Computed values

At the r²SCAN+rVV10 level, Ge1 Si2 Te5 (P21/c) shows a net magnetic moment of 0.00 μB per atom.